Computed values

| Crystal | Symmetry | System | Theory | MLIP-BTE ⟨κl⟩ at 300 K with one element assigned a different mass [W m-1 K-1] | Maximum directional κ_lat at T = 300 K from the phonon BTE with an ML potential and an artificial mass for one element [W m-1 K-1] | Lowest directional κL at 300 K from the phonon Boltzmann transport equation using a machine-learning interatomic potential, with one element's mass modified [W m-1 K-1] | κL,max/κL,min at 300 K with the mass of one element altered (MLIP, BTE) | Mean lattice thermal conductivity κl at 300 K from Boltzmann transport using an ML potential, with all elements monoisotopic and one assigned a different mass [W m-1 K-1] | Mean frequency-normalised phonon broadening at 300 K from Boltzmann transport using an ML force field with one element's atomic mass artificially changed [%] |
|---|---|---|---|---|---|---|---|---|---|
| CsZn₂GaSiAs₂S₂ | P3m1 | temperature: 300, mass of: Cs, mass: 39.1 | Boltzmann equation in PET-MAD, on a structure that the potential relaxed and DFT didn't, with Cs's mass set to 39.1 | 7.26 | 9.03 | 3.72 | 2.43 | 7.47 | 1.25 |